First-principles data

formula & space group & system & functional & remark & result \\
\hline
orthorhombic La$_2$AuGa & #38 & - & r2SCAN & - & electrons per atom (filled shells, La 5d) 2.1; band centre from the Fermi level (filled shells, La 5d) -1.87 eV; electrons per atom (filled shells, La 4f) 0.1; band centre from the Fermi level (filled shells, La 4f) -1.45 eV; electrons per atom (filled shells, Au 5d) 9.5; band centre from the Fermi level (filled shells, Au 5d) -4.99 eV \\
cubic ThP(100)/hexagonal Ti$_5$Si$_3$(10$\bar{1}$0) interface & - & - & r²SCAN+rVV10 & - & work of separation 2.94 J/m²; shortest distance across 2.43 Å; contact potential -0.766 eV \\
Rb2O8IBr & I-4m2 & at 10 GPa & HSE06 & - & volume 15.5 Å³/atom \\
monoclinic CoSn(PO$_4$)$_2$ & #11 & - & r²SCAN+U shifted to the HSE06 gap & - & onset of direct absorption at 1 per μm 4.50 eV; calculated onset above band gap 0.95 eV; onset of direct absorption at 10 per μm 5.86 eV; direct absorption at 589 nm 0.00 per μm; efficiency of an ideal solar cell 0.5 μm thick by direct absorption 0.0 % \\
Ti$_2$ZnN MAX phase & - & - & r2SCAN & - & density 5.59 g/cm³; energy above competing phases 38 meV/atom; cohesive energy 5.04 eV/atom; states at Fermi level 0.47 per eV per atom \\
rhombohedral Sn$_2$C$_9$Si$_5$ & #160 & - & r2SCAN & - & formation energy 0.81 eV/atom \\
tetragonal CaW$_2$Al$_4$ & #139 & - & r2SCAN & - & formation energy -0.19 eV/atom \\
trigonal Ba$_3$La$_2$MoO$_9$ & #164 & - & r2SCAN & - & electron density of states mass 5.0 m_e; effective density of conduction states at 300 K 2.8e+20 per cm³; distance to the next conduction band 0.04 eV; hole mass 1.8 m_e; hole density of states mass 7.9 m_e; effective density of valence states at 300 K 5.6e+20 per cm³ \\
hexagonal Ta$_6$CoAl$_2$ & #189 & - & r2SCAN & - & interband ε2 (3 eV) 18; interband ε2 (5 eV) 12 \\
cubic YMnNi$_4$ & #216 & - & PET-OMat-S (machine-learned potential) & - & formation energy -0.28 eV/atom \\
monoclinic CaAc$_2$CoO$_6$ & #14 & - & r²SCAN+U & - & distance to the next valence band of its spin 0.00 eV \\
Cu8ZnGe2 & Immm & - & r2SCAN & - & quadrupole coupling size (Ge) 18.1 MHz; highest NQR line (Ge) 2.89 MHz \\
orthorhombic TiZn$_5$ & #65 & - & PET-MAD-S 1.6 (machine-learned potential) & - & shear modulus (Hill average) 45.75 GPa; Young's modulus (Hill average) 117.3 GPa; Poisson's ratio (Hill average) 0.282; longitudinal speed of sound in a polycrystal 4.588 km/s; transverse speed of sound in a polycrystal 2.527 km/s; elastic Debye temperature 344.0 K \\
tetragonal CsRb$_2$ReO$_4$ & #82 & - & PBEsol & - & lowest optical phonon at the zone centre (negative if imaginary) 50.46 cm⁻¹ \\
monoclinic CsFe$_2$SnCl$_8$ & #12 & - & HSE06 & - & calculated least direct gap 0.65 eV \\
PbI2 on Sb2Te3 & - & - & r²SCAN+rVV10 with HSE06 band edges & this method failed a lab check: barrier for holes & hole barrier from the lower sheet into the upper 1.64 eV \\
hexagonal LiSrP & #194 & at the lattice parameters of LiSrAs & HSE06 & - & calculated band gap 2.10 eV \\
CuAuTeSe3 & P21/m & electrons & r²SCAN + spin-orbit coupling & The undoped crystal's own electrons and holes change the coefficient by 10 μV/K or more up to 10¹⁹ per cm³ at 300 K, up to 10²⁰ at 600 K and up to 10²⁰ at 900 K, and the second set's often at heavier doping and lower temperature too. Those values hang on the gap, and on giving electrons and holes the same relaxation time. r2SCAN usually makes a gap too narrow. HSE06 gives these bands a gap of 0.37 eV & highest power factor over relaxation time (300 K) 4.1 ×10¹⁰ W/(m K² s) \\
Rb2UTe4 & I4/mmm, no. 139 & - & r²SCAN+rVV10 & - & sizes of spin moments (with spin-orbit coupling, U) 1.16 μB; sizes of spin moments (with spin-orbit coupling, Te) 0.18 μB \\
monoclinic AsOF & #14 & - & HSE06 & - & calculated band gap 5.40 eV \\
orthorhombic Ni$_2$CuAl$_3$ & #65 & pressure: 20 GPa & r2SCAN & - & lattice constant a 3.939 Å; lattice constant b 11.83 Å; lattice constant c 2.818 Å; density 6.623 g/cm³; mean distance to the nearest neighbour 2.404 Å; shortest distance from Al to its first shell of neighbours 2.397 Å \\
monoclinic HfTiS$_3$Se & #8 & - & HSE06+D3 & - & volume 21.8 Å³/atom \\
monoclinic Li$_4$V$_2$OF$_7$ & #8 & - & HSE06 & - & sizes of the largest moments within atomic spheres (V) 1.84 μB \\
orthorhombic KAuNpSe$_3$ & #63 & - & r²SCAN+rVV10 & - & nearest neighbours (Au–Se) 2.55 Å; nearest neighbours (Np–Se) 2.86 Å; nearest neighbours (K–Se) 3.30 Å \\